Computed values

Compound  Symmetry  Case  Method  Remark  Result
orthorhombic NbO3Sr  -  (0 0 1) surface  DFT-r2SCAN  -  work function 2.74 eV
CoNaO4P  P21/c  -  r2SCAN+U  -  shortest P–O bond length 1.53 Å; shortest Co–O bond length 1.95 Å; shortest Na–O bond length 2.29 Å
Au2Ba8PdRh  P2/m  -  DFT-r2SCAN  -  D_calc 5.13 g/cm³
AlB3Ga2N6  P-62m  -  PET-OMat-S+D3(BJ) (machine-learned potential)  without LO-TO splitting  highest optical phonon frequency at Γ 1261 cm⁻¹